Computed values

compound & symmetry & functional & result \\
\hline
Cu3Au-type GePt$_{3}$ & - & hybrid DFT (HSE06) & cell volume V 60.28 Å³; number of formula units Z 1 \\
Fe3TeO6 & R3 & PET-OMat-S (machine-learned potential) & cell volume V (hexagonal axes, 30 atoms) 353.2 Å³; volume per atom 11.77 Å³ \\